First-principles data

Task: estimate the r2SCAN meta-GGA result for B2 AuMg (space group Pm-3m, No. 221).
Answer: share of sunlight that a flat surface absorbs 14 %, plasmonic quality −ε1/ε2 at 633 nm 2.26, reflectance at 633 nm 87 %, transmittance of daylight through a film 10 nm thick 23 %, contrast of the reflectance between polarisations at 633 nm 0 points and ratio of the second-greatest to the greatest of the three principal plasma energies 1

Q: What does r2SCAN meta-GGA give for AlMo2ScC2 MAX phase?
A: The share of sunlight that a flat surface absorbs is 49 %, the plasmonic quality −ε1/ε2 at 633 nm is 0.00, the reflectance at 633 nm is 45 %, the contrast of the reflectance between polarisations at 633 nm is 8 points and the ratio of the second-greatest to the greatest of the three principal plasma energies is 1.

Q: What does r2SCAN meta-GGA give for orthorhombic AlGaPd (space group Pnma, No. 62)?
A: The share of sunlight that a flat surface absorbs is 19 %, the plasmonic quality −ε1/ε2 at 633 nm is 3.65, the reflectance at 633 nm is 88 %, the transmittance of daylight through a film 10 nm thick is 53 % and the contrast of the reflectance between polarisations at 633 nm is 1 points.

Task: estimate the r2SCAN meta-GGA result for hexagonal Nb2Sb3S4Cl (space group P-6m2, No. 187).
Answer: share of sunlight that a flat surface absorbs 42 %, plasmonic quality −ε1/ε2 at 633 nm 0.14, reflectance at 633 nm 53 % and transmittance of daylight through a film 10 nm thick 32 %

Task: estimate the r2SCAN meta-GGA result for tetragonal HfSiS (space group P4/nmm, No. 129).
Answer: share of sunlight that a flat surface absorbs 54 %, plasmonic quality −ε1/ε2 at 633 nm 0.00 and reflectance at 633 nm 43 %

Task: estimate the r2SCAN meta-GGA result for rhombohedral SnSc2P (space group R-3m, No. 166).
Answer: share of sunlight that a flat surface absorbs 47 %, plasmonic quality −ε1/ε2 at 633 nm 0.00, reflectance at 633 nm 50 %, transmittance of daylight through a film 10 nm thick 31 %, contrast of the reflectance between polarisations at 633 nm 15 points and ratio of the second-greatest to the greatest of the three principal plasma energies 1

Task: estimate the r2SCAN meta-GGA result for tetragonal Al2Pt2Sr (space group I4/mmm, No. 139).
Answer: share of sunlight that a flat surface absorbs 30 %, plasmonic quality −ε1/ε2 at 633 nm 1.10, reflectance at 633 nm 74 %, transmittance of daylight through a film 10 nm thick 35 %, contrast of the reflectance between polarisations at 633 nm 6 points and mean ε2 of the transitions between bands from 800 to 2500 nm 33.3

Task: estimate the r2SCAN meta-GGA result for tetragonal PbHgMg (space group I4mm, No. 107).
Answer: share of sunlight that a flat surface absorbs 17 %, plasmonic quality −ε1/ε2 at 532 nm 1.54, reflectance at 532 nm 81 %, transmittance of daylight through a film 10 nm thick 17 %, contrast of the reflectance between polarisations at 532 nm 1 points and ratio of the second-greatest to the greatest of the three principal plasma energies 1

Task: estimate the r2SCAN+rVV10 result for orthorhombic Cu4BaAs2 (space group Cmmm, No. 65).
Answer: share of sunlight that a flat surface absorbs 53 %, plasmonic quality −ε1/ε2 at 1550 nm 1.73, reflectance at 1550 nm 80 %, transmittance of daylight through a film 10 nm thick 37 %, contrast of the reflectance between polarisations at 1550 nm 33 points and ratio of the second-greatest to the greatest of the three principal plasma energies 0.92

Q: What does r2SCAN+rVV10 give for K2PtSn2 (space group Cmmm)?
A: The share of sunlight that a flat surface absorbs is 54 %, the plasmonic quality −ε1/ε2 at 633 nm is 0.39, the reflectance at 633 nm is 48 %, the transmittance of daylight through a film 10 nm thick is 63 % and the contrast of the reflectance between polarisations at 633 nm is 35 points.

Q: What does r2SCAN meta-GGA give for orthorhombic SnIn7Ca (space group Fmm2, No. 42)?
A: The share of sunlight that a flat surface absorbs is 16 %, the plasmonic quality −ε1/ε2 at 633 nm is 1.63, the reflectance at 633 nm is 84 %, the transmittance of daylight through a film 10 nm thick is 17 %, the contrast of the reflectance between polarisations at 633 nm is 4 points and the mean ε2 of the transitions between bands from 800 to 2500 nm is 92.0.

Q: What does r2SCAN meta-GGA give for tetragonal Lu2TlTe6 (space group I4/mmm, No. 139)?
A: The share of sunlight that a flat surface absorbs is 43 %, the plasmonic quality −ε1/ε2 at 633 nm is 0.00, the reflectance at 633 nm is 58 % and the transmittance of daylight through a film 10 nm thick is 69 %.

Q: What does r2SCAN meta-GGA give for tetragonal germanium phosphide?
A: The share of sunlight that a flat surface absorbs is 38 %, the plasmonic quality −ε1/ε2 at 800 nm is 0.20, the reflectance at 800 nm is 58 %, the transmittance of daylight through a film 10 nm thick is 29 % and the contrast of the reflectance between polarisations at 800 nm is 30 points.

Q: What does r2SCAN meta-GGA give for Ta2WTe6 (space group P3m1)?
A: The share of sunlight that a flat surface absorbs is 64 %, the plasmonic quality −ε1/ε2 at 633 nm is 0.00, the reflectance at 633 nm is 37 % and the transmittance of daylight through a film 10 nm thick is 35 %.

Task: estimate the r2SCAN meta-GGA result for cubic PdSr (space group Pm-3m, No. 221).
Answer: share of sunlight that a flat surface absorbs 42 %, plasmonic quality −ε1/ε2 at 633 nm 0.49, reflectance at 633 nm 61 %, transmittance of daylight through a film 10 nm thick 35 %, contrast of the reflectance between polarisations at 633 nm 0 points and ratio of the second-greatest to the greatest of the three principal plasma energies 1

Task: estimate the r2SCAN meta-GGA result for orthorhombic CdAgCa (space group Pnma, No. 62).
Answer: share of sunlight that a flat surface absorbs 27 %, plasmonic quality −ε1/ε2 at 350 nm 0.76, reflectance at 350 nm 51 %, transmittance of daylight through a film 10 nm thick 32 % and contrast of the reflectance between polarisations at 350 nm 11 points